Ba2SrHf3O9 (space group Cmmm)
functional: MACE-MPA-0 (machine-learned potential)
unit cell volume: 439.3 Å³
number of formula units Z: 2
volume per atom: 14.64 Å³

NiSr2 (space group C2/m)
functional: r2SCAN
volume of the unit cell (Z = 4): 451.7 Å³
volume per atom: 37.64 Å³

PdFe4Zr (space group F-43m)
functional: r2SCAN
cell volume V: 333.1 Å³
number of formula units Z: 4

U2PdC2 (space group I4/mmm)
functional: HISS
remark: doubtful
unit-cell volume (Z = 2): 166.5 Å³

TaCuAgPt (space group Pmmm)
functional: WC
cell volume V (Z = 1): 62.49 Å³

Ba2PtGa5 (space group Cmcm)
functional: r2SCAN
unit cell volume (Z = 4): 764.8 Å³

SnHfO4 (space group R-3m)
functional: PBE
conventional cell volume (hexagonal axes, 18 atoms): 200.5 Å³

Sc6PBi5 (space group C2/m)
functional: r2SCAN
unit-cell volume (24 atoms): 616.2 Å³

Pd4Mg3Al (space group I4/mmm)
functional: HSE06
cell volume V: 246.0 Å³
number of formula units Z: 2

ZrTaSn2Te8 (space group P2/m)
functional: rev-vdW-DF2
unit-cell volume (12 atoms): 373.2 Å³
volume per atom: 31.10 Å³

Ag7Al (space group Fm-3m)
functional: GFN1-xTB (tight binding)
unit cell volume: 591.4 Å³
number of formula units Z: 4
volume per atom: 18.48 Å³

LiZnP (space group F-43m)
functional: PBEsol
conventional cell volume: 183.1 Å³
number of formula units Z: 4